Simulation summary

rhombohedral ZnPdF₆ (0001) with a rhombohedral AlF₃ (0001) overlayer; r2SCAN+rVV10; ideal work of separation (W_sep) 1.85 J/m²; minimum atom–atom distance between film and substrate 1.85 angstrom; dipole-induced potential shift at the interface 1.45 eV
rhombohedral TlErS₂ (0001) with a face-centered cubic Pt (110) overlayer; r2SCAN+rVV10 (remark: this method failed a lab check: work of separation); ideal work of separation (W_sep) 1.12 J/m²
hexagonal Zn (0001) with a cubic Fe (111) overlayer; r2SCAN+rVV10; ideal work of separation (W_sep) 3.20 J/m²; minimum atom–atom distance between film and substrate 2.46 angstrom; ΔΦ (Fe relative to Zn) -0.436 eV
rhombohedral MgPdF₆ (213̄2̄) with a rock-salt NbN (100) overlayer; r2SCAN+rVV10 (remark: this method failed a lab check: work of separation); ideal work of separation (W_sep) 3.70 J/m²
hexagonal WSe₂ (0001) with a tetragonal TaO₂ (100) overlayer; r2SCAN+rVV10 (remark: this method failed a lab check: work of separation); ideal work of separation (W_sep) 0.296 J/m²
cubic ScPdSb (100) with a matlockite-type PbBrF (001) overlayer; r2SCAN+rVV10; ideal work of separation (W_sep) 0.428 J/m²; minimum atom–atom distance between film and substrate 2.68 angstrom; dipole-induced potential shift at the interface 0.230 eV
F-43m InP(110) on Pbam Bi2Al4O9(100); r2SCAN+rVV10; ideal work of separation (W_sep) 0.649 J/m²; minimum atom–atom distance between film and substrate 2.06 angstrom; dipole-induced potential shift at the interface 1.60 eV
tetragonal Ba₂ZnN₂ (110) with a cubic Gd₃Ga₅O₁₂ (110) overlayer; r2SCAN+rVV10; ideal work of separation (W_sep) 1.69 J/m²; minimum atom–atom distance between film and substrate 1.95 angstrom; dipole-induced potential shift at the interface 0.81 eV